Task: estimate the revPBE0 result for ordered Ge0.25Si0.75 [P-4m2] (at 2 GPa).
Answer: calculated smallest direct gap 1.896 eV

Task: estimate the r²SCAN shifted to the HSE06 gap result for UCu2Na2S4 [C2/m].
Answer: calculated onset above band gap 0.36 eV, onset of direct absorption at 10 per μm 2.47 eV, direct absorption at 589 nm 0.15 per μm and efficiency of an ideal solar cell 0.5 μm thick by direct absorption 13.2 %

Task: estimate the r2SCAN meta-GGA result for the (001) surface plane of AcYO3 [Pnma].
Answer: surface energy 1.12 J/m2

Task: estimate the r2SCAN meta-GGA result for Yb2RuH6 [Fm-3m].
Answer: rms displacement along one axis at 298 K (Yb) 0.085 Å, rms displacement along one axis at 298 K (Ru) 0.068 Å and rms displacement along one axis at 298 K (H) 0.154 Å

Task: estimate the r2SCAN meta-GGA result for ZrInCuSe3 [Cmcm] (remark: without LO-TO splitting).
Answer: highest zone-center phonon frequency 227 cm-1

Q: What does r²SCAN+rVV10 give for C24H14F12N4O8Rh2 [P-1]?
A: The energy above hull is 278 meV/atom, the cohesive energy is 5.06 eV/atom and the density is 2.10 g/cm³.

Q: What does r2SCAN meta-GGA give for Pd3Au2In2 [C2/m]?
A: The permittivity at 633 nm (ε1) is -7.4 and the permittivity at 633 nm (ε2) is 11.

Q: What does r2SCAN meta-GGA give for Cs2KPa2O7 [I4/mmm]?
A: The volume is 19.2 Å³/atom.

Q: What does r²SCAN+rVV10 give for Mn2ZnO8 [P-3]?
A: The shear modulus is 19.2 GPa, the Young's modulus is 45.7 GPa, the Poisson ratio is 0.19, the density is 3.44 g/cm³, the hydrostatic bulk modulus is 24.8 GPa and the universal anisotropy index is 0.95.

Q: What does r2SCAN meta-GGA give for BaN4 [Fmmm]?
A: The net magnetic moment is 0.00 μB/atom.

Q: What does r²SCAN+rVV10 and r²SCAN give for ZnBeTe2 [Pmc21]?
A: The electron Frohlich coupling is 0.362, the electron polaron binding is 12 meV, the electron polaron mass is 0.34 m_e, the hole Frohlich coupling is 0.410, the hole polaron binding is 14 meV and the hole polaron mass is 0.44 m_e.

Q: What does r²SCAN+U give for TlFeAs2O8 [I-4m2]?
A: The electrons per atom (filled shells, Tl 6s) is 0.7, the band centre from the valence band top (filled shells, Tl 6s) is -5.64 eV, the electrons per atom (filled shells, Tl 6p) is 0.7, the band centre from the valence band top (filled shells, Tl 6p) is -3.63 eV, the electrons per atom (filled shells, Fe 3d) is 5.6 and the band centre from the valence band top (filled shells, Fe 3d) is -5.95 eV.

Task: estimate the HSE06 hybrid DFT result for the (010) surface plane of calcium hafnium sulfide (CaHfS3) [Pnma] (CaS-terminated, with S beneath, from the bulk band edges).
Answer: surface ionization energy 5.25 eV

Task: estimate the r²SCAN + SOC result for electron transport in ordered Cd0.75Zn0.25O [Cmmm] (remark: The undoped crystal's own electrons and holes change the coefficient by 10 μV/K or more up to 10¹⁸ per cm³ at 300 K, up to 10¹⁹ at 600 K and up to 10¹⁹ at 900 K, and the second set's often at heavier doping and lower temperature too. Those values hang on the gap, and on giving electrons and holes the same relaxation time. r2SCAN usually makes a gap too narrow. HSE06 gives these bands a gap of 0.92 eV).
Answer: highest power factor over relaxation time (300 K) 1.6 ×10¹⁰ W/(m K² s), highest power factor over relaxation time (600 K) 4.1 ×10¹⁰ W/(m K² s) and highest power factor over relaxation time (900 K) 6.9 ×10¹⁰ W/(m K² s)

Q: What does r²SCAN shifted to the HSE06 gap + SOC give for PbCa3S4 [Pmmm]?
A: The refractive index at 589 nm (along a) is 2.63, the refractive index at 589 nm (along b) is 3.59 and the refractive index at 589 nm (along c) is 2.64.

Q: What does r²SCAN+rVV10 give for amorphous C0.55H0.33Si0.12 (2.372 g/cm3) (remark: a learned potential made the glass)?
A: The Young's modulus is 204.503 GPa, the mean coordination is 3.653, the mean bond length is 1.672 Å, the formation energy is 0.274 eV/atom and the pressure is 12.502 GPa.